monoclinic Cu2TiSe3 in C2/m, Se-site As, Wyckoff position 4i (0.24, 0, 0.21) by r²SCAN with HSE06 band edges -> (0/−) charge transition level above the VBM 0.05 eV, (0/−) charge transition level below the CBM 0.79 eV
orthorhombic Hf8Co3Cu in C222 by DFT-r2SCAN -> Drude plasma energy ħΩ_p 1.95 eV, Fermi velocity v_F (rms) 1.80 ×10⁵ m/s, interconnect figure of merit ρλ 26.1 ×10⁻¹⁶ Ω m², smallest principal plasma frequency 1.83 eV, ω_p,max 2.06 eV, resistivity × MFP along the best axis 23.2 ×10⁻¹⁶ Ω m²
tetragonal CrCuGa2 in P4/mmm by DFT-r2SCAN -> main component V_zz of the EFG tensor at Cr 1.54 ×10²¹ V/m², chromium electric field gradient (EFG) asymmetry parameter 0.80, abs(C_Q) for Cr 5.60 MHz, highest nuclear quadrupole resonance frequency of chromium 3.08 MHz, main component V_zz of the EFG tensor at Cu 1.46 ×10²¹ V/m², copper electric field gradient (EFG) asymmetry parameter 0.67
trigonal Ga12OS11 in P321 by HSE06+D3 -> average volume per atom 20.3 Å3/atom
CuAgP in F-43m by r²SCAN+SOC -> average volume per atom 16.1 Å3/atom
orthorhombic Ga6P2As3Sb in Pmm2, neutral P self-interstitial, 24-atom cell, chemical potentials of the pure elements by MACE-MPA-0+D3(BJ) (machine-learned potential) -> E_form 2.23 eV
δ-AuSn in P63/mmc by PBEsol with spin–orbit coupling -> electron–phonon coupling constant λ 0.49, percentage of the electron-phonon coupling constant λ from the three lowest branches 54 %, superconducting transition temperature 0.48 K, anisotropic T_c 0.55 K, McMillan T_c 0.56 K, T_c^AD 0.57 K; vs measured: superconducting temperature = 1.25 K (B8_1)
monoclinic ZnGa4Bi in C2/m by DFT-r2SCAN -> mean Bader atomic volume of zinc 16.2 Å^3, mean Bader atomic volume of gallium 20.0 Å^3, mean Bader atomic volume of bismuth 33.2 Å^3
tetragonal Sr5Si3F in I4/mcm by DFT-r2SCAN -> shear modulus of elasticity 26.8 GPa, modulus of elasticity in tension 65.3 GPa, lateral contraction ratio ν 0.22, crystallographic density D_x 3.51 g/cc, bulk modulus 38.8 GPa, universal anisotropy index A^U 0.17
monoclinic Ca2PbMgBr8 in P2/m by r²SCAN with spin–orbit coupling -> spin splitting ΔE_VB 0.00 meV, spin-splitting coefficient α_VB 0.00 eV Å, CB spin splitting 0.00 meV, CB spin-splitting coefficient α 0.00 eV Å
rhombohedral Sc3GaO6 in R-3 by DFT-HSE06 -> calculated energy gap 6.26 eV
orthorhombic SrAlGaTe4 in I222 by DFT-r2SCAN -> m_e* 0.27 m_0